Simulation summary

We ran r²SCAN on Rh$_2$CoCr (space group I4/mmm) and found that its magnetic moment per formula unit is 0.22 μB. We ran r²SCAN on TiHf$_5$C$_6$ (space group C2/m) and found that its magnetic moment is 0.00 μB/formula unit.